DFT results

BaBiO2F (P4/nmm); r2SCANh; M_tot per f.u.: 0.00 μ_B
barium yttrium copper sulfide (BaYCuS3) (#63); HSE06; M_tot per f.u.: 0.00 μ_B